* monoclinic PuCaO$_{2}$I (space group P2$_{1}$/m): r2SCAN+U average net Bader charge per Ca atom 1.57 e, average net Bader charge per Pu atom 1.98 e, average net Bader charge per O atom -1.39 e, average net Bader charge per I atom -0.78 e
* orthorhombic SnZnCuHf (space group Pmmm): DFT (r2SCAN) average net Bader charge per Hf atom 1.36 e, average net Bader charge per Cu atom -0.50 e, average net Bader charge per Zn atom -0.31 e, average net Bader charge per Sn atom -0.54 e